Computed values

| compound | space group | theory | result |
|---|---|---|---|
| NiIr₂Ge₃ | #167 | r2SCAN | V_zz(Ni) -5.21 ×10²¹ V/m²; Ni-site field-gradient asymmetry parameter 0.00; magnitude of C_Q(Ni) 20.4 MHz; maximum nickel nuclear quadrupole resonance (NQR) frequency 10.2 MHz; V_zz(Ge) 8.00 ×10²¹ V/m²; Ge-site field-gradient asymmetry parameter 0.50 |
| C7H6AgClO3 | C2/c | r²SCAN+rVV10 | V_zz(Ag) -19.0 ×10²¹ V/m²; Ag-site field-gradient asymmetry parameter 0.18; V_zz(Cl) 34.9 ×10²¹ V/m²; Cl-site field-gradient asymmetry parameter 0.17; magnitude of C_Q(Cl) 69.0 MHz; maximum chlorine nuclear quadrupole resonance (NQR) frequency 34.7 MHz |